RbBS3 (P21/c), N on S's site, site 4e at 0.06 0.7 0.87; HSE06; (+1/0) CTL above the VBM 0.72 eV; (+1/0) CTL below the CBM 2.75 eV; (0/−1) CTL above the VBM 1.35 eV; (0/−1) CTL below the CBM 2.12 eV
Ag2GaAlSe4 (I-4), Mg on Al's site; HSE06; (0/−1) CTL above the VBM 0.24 eV; (0/−1) CTL below the CBM 1.64 eV
Ca2 Cu1 Li1 O4 (P4/mmm, tetragonal); BEEF-vdW; hole effective mass (harmonic mean over directions) 0.970 m_0
Br12 In4 Ti3 (Cm, monoclinic); r²SCAN+U+rVV10; valence-band separation E_v1 − E_v2 within the VBM spin channel 0.02 eV
spinel Mg2GeO4, point defect F(O); r²SCAN with HSE06 band edges; (+1/0) CTL above the VBM 4.00 eV; (+1/0) CTL below the CBM 1.22 eV; (0/−1) CTL above the VBM 4.65 eV; (0/−1) CTL below the CBM 0.58 eV
As1 Ca1 O6 Rh1 (P-31c, trigonal); r2SCAN; V_zz(As) 2.32 ×10²¹ V/m²; (V_xx − V_yy)/V_zz at the As site 0.00; magnitude of the As quadrupole coupling constant 17.4 MHz; position of the highest-frequency peak in the arsenic NQR spectrum 8.71 MHz; V_zz(O) -7.93 ×10²¹ V/m²; (V_xx − V_yy)/V_zz at the O site 0.95
Al1 Ge1 Zr2 (P21/m, monoclinic); r2SCAN; average volume per atom 19.2 Å³/atom
C2 Ni1 Sr1 (Amm2, orthorhombic), holes; HSE06 with spin–orbit coupling; Seebeck coefficient S at T = 900 K and doping concentration 1e+18 cm⁻³ 44 uV/K; Seebeck coefficient S at T = 900 K and doping concentration 1e+19 cm⁻³ 232 uV/K; Seebeck coefficient S at T = 900 K and doping concentration 1e+20 cm⁻³ 273 uV/K; Seebeck coefficient S at T = 900 K and doping concentration 1e+21 cm⁻³ 125 uV/K
Ag1 I3 O9 Pd1 (P-1, triclinic); r2SCAN; elastic modulus c45 0.7 GPa; elastic modulus c46 1.4 GPa; elastic modulus c56 -6.6 GPa
Cu2 Li1 P2 Tb1 (P-3m1, trigonal); r2SCAN; (V_xx − V_yy)/V_zz at the P site 0.00
cubic CsH(110) grown on orthorhombic LaGaO3(001); r²SCAN+rVV10 with HSE06 band edges; valence band lineup (CsH measured from LaGaO3) 1.31 eV; conduction band lineup (CsH measured from LaGaO3) -0.97 eV
ordered Hf0.5Zr0.5Br4 (P2, monoclinic); r²SCAN+D3(BJ); lowest ω_opt(Γ) (< 0 if imaginary) 30.62 cm^-1